{"compound": "Mo1 Ru2 Zn1", "space_group": "Fm-3m", "method": "r²SCAN", "nearest-neighbour bond length d(Mo–Ru) [Å]": 2.63, "nearest-neighbour bond length d(Ru–Zn) [Å]": 2.63}
{"compound": "Ba2 Cu2 O3", "space_group": "C2/m", "method": "r²SCAN", "nearest-neighbour bond length d(Cu–O) [Å]": 1.76, "nearest-neighbour bond length d(Ba–O) [Å]": 2.55}
{"compound": "La1 Li1 Sr2 Te4", "space_group": "P2/m", "method": "r2SCAN+rVV10", "nearest-neighbour bond length d(Li–Te) [Å]": 3.14, "nearest-neighbour bond length d(La–Te) [Å]": 3.18, "nearest-neighbour bond length d(Sr–Te) [Å]": 3.28}
{"compound": "Cu1 Lu1 Pb1 S3", "space_group": "Cmcm", "method": "r²SCAN", "nearest-neighbour bond length d(Cu–S) [Å]": 2.31, "nearest-neighbour bond length d(Lu–S) [Å]": 2.69, "nearest-neighbour bond length d(Pb–S) [Å]": 3.01}
{"compound": "CrB-type NdPt", "method": "r²SCAN", "shortest Pt–Pt bond length [Å]": 2.96, "nearest-neighbour bond length d(Nd–Pt) [Å]": 2.99}
{"compound": "Ga4 Pd2 Pt2 Sr3", "space_group": "P-3m1", "method": "r²SCAN", "nearest-neighbour bond length d(Pd–Ga) [Å]": 2.49, "nearest-neighbour bond length d(Pt–Ga) [Å]": 2.49, "nearest-neighbour bond length d(Sr–Pd) [Å]": 3.28, "nearest-neighbour bond length d(Sr–Pt) [Å]": 3.34}
{"compound": "SrScSi4N7", "space_group": "P63mc", "method": "r²SCAN", "nearest-neighbour bond length d(Si–N) [Å]": 1.70, "nearest-neighbour bond length d(Sc–N) [Å]": 2.20, "nearest-neighbour bond length d(Sr–N) [Å]": 2.91}
{"compound": "Al3 Pd1 Pt1", "space_group": "P3m1", "method": "r²SCAN", "nearest-neighbour bond length d(Pd–Al) [Å]": 2.51, "nearest-neighbour bond length d(Pt–Al) [Å]": 2.51}
{"compound": "Ba2 Np1 S6 Ti1", "space_group": "Fm-3m", "method": "r2SCAN+rVV10", "nearest-neighbour bond length d(Ti–S) [Å]": 2.40, "nearest-neighbour bond length d(Np–S) [Å]": 2.61, "nearest-neighbour bond length d(Ba–S) [Å]": 3.54}
{"compound": "Hf1 Ni15 Si4", "space_group": "P4/mmm", "method": "r²SCAN", "nearest-neighbour bond length d(Ni–Si) [Å]": 2.43, "shortest Ni–Ni bond length [Å]": 2.44, "nearest-neighbour bond length d(Hf–Ni) [Å]": 2.49}
{"compound": "Ba2MnNpS5", "space_group": "Cmc21", "method": "r2SCAN+rVV10", "nearest-neighbour bond length d(Mn–S) [Å]": 2.32, "nearest-neighbour bond length d(Np–S) [Å]": 2.62, "nearest-neighbour bond length d(Ba–S) [Å]": 3.06}
{"compound": "S1 Se2 Tl4", "space_group": "Cmcm", "method": "r2SCAN+rVV10", "nearest-neighbour bond length d(Tl–S) [Å]": 2.62, "nearest-neighbour bond length d(Tl–Se) [Å]": 2.68}
{"compound": "Cs2 F12 Ga3 K1", "space_group": "R-3m", "method": "r²SCAN", "nearest-neighbour bond length d(Ga–F) [Å]": 1.82, "nearest-neighbour bond length d(K–F) [Å]": 2.64, "nearest-neighbour bond length d(Cs–F) [Å]": 2.96}
{"compound": "Cu2 Se3 Zn1", "space_group": "Cc", "method": "r²SCAN", "nearest-neighbour bond length d(Cu–Se) [Å]": 2.36, "nearest-neighbour bond length d(Zn–Se) [Å]": 2.43}
{"compound": "Ce1 Li2 Ni1 O4", "space_group": "I-4m2", "method": "r2SCAN+U", "nearest-neighbour bond length d(Ni–O) [Å]": 2.05, "nearest-neighbour bond length d(Li–O) [Å]": 2.14, "nearest-neighbour bond length d(Ce–O) [Å]": 2.20}
{"compound": "CsCuHfTe2S", "space_group": "Cmcm", "method": "r2SCAN+rVV10", "nearest-neighbour bond length d(Cu–S) [Å]": 2.33, "nearest-neighbour bond length d(Cu–Te) [Å]": 2.57, "nearest-neighbour bond length d(Hf–S) [Å]": 2.65, "nearest-neighbour bond length d(Cs–Te) [Å]": 3.56}
{"compound": "Ca1 Fe2 In3", "space_group": "Cmcm", "method": "r²SCAN", "nearest-neighbour bond length d(Fe–In) [Å]": 2.66, "nearest-neighbour bond length d(Ca–Fe) [Å]": 3.40}
{"compound": "F3 O1 V1", "space_group": "Cm", "method": "r2SCAN+rVV10", "nearest-neighbour bond length d(V–O) [Å]": 1.56, "nearest-neighbour bond length d(V–F) [Å]": 1.74}
{"compound": "In4 Ir1 Rh3", "space_group": "P4/mmm", "method": "r²SCAN", "nearest-neighbour bond length d(Rh–In) [Å]": 2.77, "nearest-neighbour bond length d(Ir–In) [Å]": 2.80}
{"compound": "Ni1 Ru1 Zr2", "space_group": "P4/mmm", "method": "r²SCAN", "nearest-neighbour bond length d(Zr–Ni) [Å]": 2.78, "nearest-neighbour bond length d(Zr–Ru) [Å]": 2.81}
{"compound": "ordered Rb1.5Li0.5CrO4", "space_group": "P-3m1", "method": "r²SCAN", "nearest-neighbour bond length d(Cr–O) [Å]": 1.62, "nearest-neighbour bond length d(Li–O) [Å]": 2.28, "nearest-neighbour bond length d(Rb–O) [Å]": 2.78}
{"compound": "Cl6 Cs1 Cu1 V1", "space_group": "C2", "method": "r2SCAN+U+rVV10", "nearest-neighbour bond length d(Cu–Cl) [Å]": 2.29, "nearest-neighbour bond length d(V–Cl) [Å]": 2.30, "nearest-neighbour bond length d(Cs–Cl) [Å]": 3.38}
{"compound": "Li1 Pd1 Pt6", "space_group": "Fm-3m", "method": "r²SCAN", "nearest-neighbour bond length d(Li–Pt) [Å]": 2.75, "nearest-neighbour bond length d(Pd–Pt) [Å]": 2.75, "shortest Pt–Pt bond length [Å]": 2.75}
{"compound": "C16H32In2N4", "space_group": "P-1", "method": "r2SCAN+rVV10", "nearest-neighbour bond length d(H–C) [Å]": 1.08, "nearest-neighbour bond length d(N–C) [Å]": 1.36, "nearest-neighbour bond length d(H–In) [Å]": 1.74}
{"compound": "cubic elpasolite Cs2KInCl6", "method": "r2SCAN+rVV10", "nearest-neighbour bond length d(In–Cl) [Å]": 2.51, "nearest-neighbour bond length d(K–Cl) [Å]": 2.92, "nearest-neighbour bond length d(Cs–Cl) [Å]": 3.84}
{"compound": "Ca2 Se3 Y1", "space_group": "Immm", "method": "r2SCAN+rVV10", "nearest-neighbour bond length d(Y–Se) [Å]": 2.89, "nearest-neighbour bond length d(Ca–Se) [Å]": 2.91}
{"compound": "Ir2CrSi", "space_group": "I4/mmm", "method": "r²SCAN", "nearest-neighbour bond length d(Ir–Cr) [Å]": 2.62, "nearest-neighbour bond length d(Ir–Si) [Å]": 2.62}
{"compound": "C6 Co1 Mn22", "space_group": "Fm-3m", "method": "r²SCAN", "nearest-neighbour bond length d(Mn–C) [Å]": 2.07, "shortest Mn–Mn bond length [Å]": 2.47, "nearest-neighbour bond length d(Mn–Co) [Å]": 2.55}
{"compound": "Au1 In1 Zn1", "space_group": "F-43m", "method": "r²SCAN", "nearest-neighbour bond length d(Au–In) [Å]": 2.73, "nearest-neighbour bond length d(Au–Zn) [Å]": 2.73}
{"compound": "Cl1 Ga1", "space_group": "C2/m", "method": "r2SCAN+rVV10", "nearest-neighbour bond length d(Ga–Cl) [Å]": 2.40}
{"compound": "Fe8 Nb3 Pt1", "space_group": "R3m", "method": "r²SCAN", "shortest Fe–Fe bond length [Å]": 2.40, "nearest-neighbour bond length d(Nb–Fe) [Å]": 2.79, "nearest-neighbour bond length d(Fe–Pt) [Å]": 2.82}
{"compound": "Sb1 Te2 Ti2", "space_group": "R-3m", "method": "r2SCAN+rVV10", "nearest-neighbour bond length d(Ti–Te) [Å]": 2.77, "nearest-neighbour bond length d(Ti–Sb) [Å]": 2.78}